Computed values

Within HSE12s, a neutral Sn interstitial (Sn$_{\mathrm{i}}$) in ordered SnS$_{1.5}$Te$_{0.5}$ (P3m1) (24-atom supercell) is found to have a mean density of states in a window of roughly ±0.4 eV centred on E$_{F}$ of 0.248 states/eV per atom.